According to r2SCAN+U, NiRhF7 (C2/m, No. 12) has a magnetic moment of 0.00 μB per formula unit.

At the PBEsol+U level, BaMnP2S8 (P-3, No. 147) shows a magnetic moment of 3.0 μB/formula unit.

According to DFT-PBE, Mn4O3(OH)3Br2 (R3m, No. 160) has a magnetic moment per formula unit of 7.00 μB.

According to DFT-PBE, Fe7PtPd6 (P4/mmm) (remark: another spin order may be lower) has a total magnetic moment of 22.76 μB/formula unit.

According to DFT-r2SCAN, PbPt2O6 (Pbcn, No. 60) has a magnetic moment of 0.00 μB/formula unit.

According to r2SCAN+rVV10, Nb3W2Si3C (C2/m, No. 12) has a net magnetic moment per formula unit of 0.00 μB.

At the DFT-PBEsol level, Ti4Pt3 (P4/mmm, No. 123) shows a net moment of 0.00 μB/formula unit.

According to DFT-PBE, MgFe2B2 (I4/mmm, No. 139) (remark: not the ground state) has a total magnetic moment per formula unit of 2.32 μB.

According to r2SCANh, LiPN2 (I-42d, No. 122) has a magnetic moment per formula unit of 0.00 μB.

At the DFT-r2SCAN level, KInAs4 (Pnma, No. 62) shows a net magnetic moment of 0.00 μB/formula unit.

At the r2SCAN+rVV10 level, Nd2Sb (I4/mmm, No. 139) (remark: 4f moments left out) shows a net magnetic moment of 0.73 μB per formula unit.

According to DFT-r2SCAN, LaNiPO (P4/nmm) has a total spin moment of 0.00 μB per formula unit.